DFT results

crystal, space group, method, conventional cell volume [Å³], number of atoms in the cell
ThSi, Pnma, vdW-DF3-opt2, 192.1, 8